Calculated properties

Compound & Symmetry & Case & Theory & Remark & Result \\
\hline
Bi$_3$AsSe$_2$ & No. 15 & - & r2SCAN+rVV10 & - & Bi 6s electron count per atom (filled states) 1.9; Bi 6s-band center vs. E$_F$ (occupied states) -11.18 eV; Bi 6p electron count per atom (filled states) 2.6; As 4s electron count per atom (filled states) 1.8; As 4s-band center vs. E$_F$ (occupied states) -10.98 eV; As 4p electron count per atom (filled states) 3.6 \\
β-(Al0.375Ga0.625)2O3/β-(Al0.25Ga0.75)2O3 heterojunction, coherently strained to ($\bar{2}$01)-oriented β-(Al0.375Ga0.625)2O3 & - & - & a dielectric-dependent hybrid+SOC & this method failed a lab check: barrier for holes & valence band offset of β-(Al0.375Ga0.625)2O3 with respect to β-(Al0.25Ga0.75)2O3 -0.089 eV \\
InGa$_2$As$_3$ & No. 9 & interstitial As (As$_\text{i}$), in the growth limit that most favours this defect & r2SCAN+rVV10 with HSE06 band edges & - & defect formation enthalpy with the Fermi energy at midgap 3.08 eV \\
AgZrF$_6$ & No. 2 & - & r2SCAN meta-GGA & - & electron effective mass for density of states calculations 19 m_0; CB effective density of states at room temperature 2e+21 cm^-3; ΔE to next CB (same spin) 4.59 eV; hole effective mass m$_h$* 11 m_0; hole density-of-states effective mass 11 m_0; valence band effective density of states N$_v$ at room temperature 9.2e+20 cm^-3 \\